Calculated properties

[r2SCAN] NiAs-type titanium arsenide: conventional cell volume = 70.52 Å³, number of formula units Z = 2
[rev-vdW-DF2] AlB2N3 (Cmcm): conventional cell volume = 255.6 Å³, number of atoms in the cell = 24
[MACE-MPA-0 (machine-learned potential)] cubic SRO: conventional cell volume = 63.10 Å³, number of formula units Z = 1
[r2SCAN] β-lead dioxide (P4_2/mnm): conventional cell volume (Z = 2) = 84.62 Å³
[SevenNet-l3i5 (machine-learned potential)] Hf2GeSiO8 (Pmmm): conventional cell volume = 129.4 Å³, number of formula units Z = 1
[MACE-MPA-0 (machine-learned potential)] AgAlTe2O8 (C2/m): conventional cell volume (24 atoms) = 377.3 Å³
[PBEsol] Ba3CdO4 (Cmmm): conventional cell volume (Z = 2) = 303.5 Å³
[r2SCAN] Ca2BiF2 (I4/mmm): conventional cell volume = 202.7 Å³, number of formula units Z = 2, volume per atom = 20.27 Å³
[HSE06] Sc2Zr2FeRuCo2 (I4mm): conventional cell volume (16 atoms) = 253.2 Å³
[PET-MAD-S 1.6 (machine-learned potential)] Cs2CdSe2O6 (R-3m): conventional cell volume (hexagonal axes) = 617.8 Å³, number of formula units Z = 3, volume per atom = 18.72 Å³
[r2SCAN+rVV10] CdMn2OSe2 (I-4m2): conventional cell volume = 241.7 Å³, number of formula units Z = 2, volume per atom = 20.14 Å³
[r2SCAN+U] MnAlZrO5 (P2_1/c): conventional cell volume = 318.1 Å³, number of formula units Z = 4